{"compound": "Rb₂PtSe₂", "space_group": "Immm", "system": "ε_biax = +1.2% in the (100) plane", "method": "SOGGA", "lowest zone-center optical phonon frequency (negative if imaginary) [1/cm]": 52.09}
{"compound": "CsLaTe₂", "space_group": "R3m", "method": "r2SCAN meta-GGA", "lowest zone-center optical phonon frequency (negative if imaginary) [1/cm]": 46.38, "average lattice thermal conductivity at 300 K [W/(m·K)]": 1.443, "lattice thermal conductivity perpendicular to the c axis at 300 K [W/(m·K)]": 1.696, "phonon thermal conductivity along the c-axis at 300 K [W/(m·K)]": 0.935, "mean phonon thermal conductivity κ_ph at 300 K, excluding phonon-isotope scattering [W/(m·K)]": 1.447}
{"compound": "SbGaSe₂Te", "space_group": "Cm", "method": "r2SCAN+D3(BJ)", "lowest zone-center optical phonon frequency (negative if imaginary) [1/cm]": 18.97}
{"compound": "L12 TaCo3", "space_group": "Pm-3m", "system": "+0.8% biaxial strain in the (111) plane", "method": "PET-MAD-S 1.6 (machine-learned potential)", "lowest zone-center optical phonon frequency (negative if imaginary) [1/cm]": 171.9}
{"compound": "Cs₂GeSeTe", "space_group": "P2₁/m", "method": "DFT (PBEsol)", "lowest zone-center optical phonon frequency (negative if imaginary) [1/cm]": 24.07}
{"compound": "Cs₂YSbTe₄", "space_group": "P2/m", "method": "DFT (PBEsol)", "lowest zone-center optical phonon frequency (negative if imaginary) [1/cm]": 33.56, "mean electronic dielectric constant ε_∞": 9.278, "mean long-wavelength refractive index": 3.046}
{"compound": "Fr₂AgAsCl₆", "space_group": "Fm3̄m", "system": "ε_biax = +1.2% in the (001) plane", "method": "DFT (PBEsol)", "lowest zone-center optical phonon frequency (negative if imaginary) [1/cm]": 38.32, "mean electronic dielectric constant ε_∞": 5.302, "mean long-wavelength refractive index": 2.303, "optical anisotropy Δn (n_e − n_o)": 0.057}
{"compound": "NbAu₆Ag", "space_group": "C2/m", "method": "SevenNet-l3i5 (machine-learned potential)", "lowest zone-center optical phonon frequency (negative if imaginary) [1/cm]": 45.51}
{"compound": "Be₄CdTe₅", "space_group": "I4̄m2", "system": "uniaxially strained by +1.6% along [001], zero transverse strain", "method": "HSE06 hybrid DFT", "lowest zone-center optical phonon frequency (negative if imaginary) [1/cm]": 43.01}
{"compound": "ordered Hg₀.₂₅Zn₀.₇₅Se₀.₂₅Te₀.₇₅", "space_group": "Amm2", "method": "r2SCAN meta-GGA", "lowest zone-center optical phonon frequency (negative if imaginary) [1/cm]": 19.70, "average lattice thermal conductivity at 300 K [W/(m·K)]": 2.060, "mean phonon thermal conductivity κ_ph at 300 K, excluding phonon-isotope scattering [W/(m·K)]": 2.091}
{"compound": "In3AlP3As", "space_group": "R3m", "method": "DFT (PBEsol)", "lowest zone-center optical phonon frequency (negative if imaginary) [1/cm]": 38.48}
{"compound": "fluorite-type PtAl₂", "space_group": "Fm3̄m", "method": "HSE12s", "lowest zone-center optical phonon frequency (negative if imaginary) [1/cm]": 235.6}
{"compound": "Ga₉NAs₈", "space_group": "P31m", "system": "ε_biax = +0.8% in the (101̄0) plane", "method": "PET-MAD-S 1.6+D3(BJ) (machine-learned potential)", "lowest zone-center optical phonon frequency (negative if imaginary) [1/cm]": 58.84}
{"compound": "LaIn", "space_group": "Cmcm", "method": "MACE-MPA-0 (machine-learned potential)", "lowest zone-center optical phonon frequency (negative if imaginary) [1/cm]": 54.35}
{"compound": "ordered In₀.₈Ga₀.₂As₀.₆Sb₀.₄", "space_group": "R3m", "method": "SOGGA", "lowest zone-center optical phonon frequency (negative if imaginary) [1/cm]": 24.21}
{"compound": "Sr₂CuO₂F₂", "space_group": "I4/mmm", "method": "SevenNet-l3i5 (machine-learned potential)", "lowest zone-center optical phonon frequency (negative if imaginary) [1/cm]": 19.64}